DFT results

Crystal, Symmetry, System, Theory, Binding energy of the lowest zero-momentum exciton [eV], RI at 589 nm (incl. excitons), lab value
SiO2 (silica), #5, "-2.4% biaxial strain parallel to (010), zero out-of-plane strain", G0W0+BSE, 1.305, 1.481, "unstrained SiO2 (quartz, P3121): refractive index 1.5442 (at 589 nm, 293 K); unstrained SiO2 (α-quartz, P3121): exciton binding energy 0.6 eV (single crystal, approximate, absorption edge minus first exciton peak)"